Calculated properties

Within r²SCAN+rVV10, MnTe2 (manganese ditelluride) in P-3m1, #164 is found to have a lowest zone-center optical phonon frequency (negative if imaginary) of 81.88 cm^-1.

Within MN12-SX, BaKSb in P-62m, #189 is found to have a calculated lowest direct band-gap energy E_dir of 1.183 eV and a harmonic average of the effective mass of holes over crystal directions of 0.416 m0.

Within r2SCAN, Fe2Co in Cmcm is found to have a bare intraband plasma frequency ħω_p of 6.53 eV, a lowest bare plasma energy over all polarisations of 6.35 eV, a lowest plasmon energy ħω_pl of 6.94 eV, a plasmonic figure of merit −ε′/ε″ at 633 nm of 0.06, a solar absorptivity of the opaque material of 38 % and a T_lum (film thickness 10 nm) of 24 %.

Sc2FeCo3 in R-3m was studied in TASK, where its magnetization M equals 0.82 μB/atom.

Within r²SCAN+SOC, electron transport in LiSi3Sr2 in Fddd, #70 (remark: The undoped crystal's own electrons and holes change the coefficient by 10 μV/K or more up to 10²⁰ per cm³ at 300 K, up to 10²⁰ at 600 K and up to 10²¹ at 900 K, and the second set's often at heavier doping and lower temperature too. Those values, of which some even have their sign reversed, hang on the gap, and on giving electrons and holes the same relaxation time. r2SCAN usually makes a gap too narrow. HSE06 gives these bands no gap) is found to have an absolute Seebeck coefficient S(T = 600 K) at doping level N = 1e+18 cm⁻³ of -22 μV K⁻¹, an absolute Seebeck coefficient S(T = 600 K) at doping level N = 1e+19 cm⁻³ of -27 μV K⁻¹, an absolute Seebeck coefficient S(T = 600 K) at doping level N = 1e+20 cm⁻³ of -79 μV K⁻¹ and an absolute Seebeck coefficient S(T = 600 K) at doping level N = 1e+21 cm⁻³ of -117 μV K⁻¹.

face-centered cubic thallium was studied in r2SCAN, where its interband ε2 at 3 eV equals 5.5 and its interband ε2 at 5 eV equals 3.7.

Within r²SCAN+rVV10, amorphous Al62Hf38 oxynitride with 12% N (remark: a learned potential made the glass) is found to have a material density of 6.135 g/cc, a Young's modulus of 158.580 GPa, a mean cation coordination number of 5.188, an average bond length of 1.951 Å and a ΔE_form of -3.157 eV atom⁻¹.

Within LDA, F6InLiRb2 in Fm-3m, #225 is found to have a lowest zone-center optical phonon frequency (negative if imaginary) of 94.62 cm^-1.

Within r²SCAN+D4, Mg4RbSb3 in P4/mmm, #123 (+1% uniaxial strain along [001], other dimensions held) is found to have a CBM effective mass of 0.38 m0.

V4MoCr3 in Pmmm was studied in r2SCAN, where its N(EF) equals 0.96 per eV per atom.

Al4BiNP2 in Pmm2, #25 (on the lattice of Ga4NP2Bi) was studied in r2SCAN, where its lowest zone-center optical phonon frequency (negative if imaginary) equals 53.19 cm^-1.

Within HISS, BaAg2SiSe4 in I-42m (+1% biaxial strain in the (001) plane) is found to have a lowest zone-center optical phonon frequency (negative if imaginary) of 22.45 cm^-1.

LiSbSeS in Cc was studied in r²SCAN shifted to the HSE06 gap, where its long-wavelength limit of the optical refractive index n∞ equals 5.29, its clamped-ion dielectric permittivity ε(∞) equals 28.0, its birefringence Δn at long wavelengths equals 3.890, its Δn(589 nm) equals 1.395 and its E_onset (direct absorption, α = 1/μm) equals 0.32 eV.

Ca7Ge2N9Nb in P2_1/m, #11 was studied in r²SCAN shifted to the HSE06 gap, where its E_onset (direct absorption, α = 1/μm) equals 3.40 eV, its calculated onset energy in excess of the band gap Eg equals 0.02 eV, its E_onset (direct absorption, α = 10/μm) equals 4.02 eV, its absorption coefficient at 589 nm from direct transitions equals 0.00 per μm and its ideal solar cell efficiency for a 0.5 μm thick absorber with direct absorption only equals 1.6 %.

K3Sm2SbTe6 in C2/m was studied in HSE06 (remark: 4f levels left out), where its calculated energy gap equals 2.38 eV.

Within PBEsol, a neutral missing indium atom (site 1 of 2) in Cl6In2RbSc in R3, #146 (30-atom cell, from the pure elements) is found to have a defect formation enthalpy ΔHf of 0.60 eV.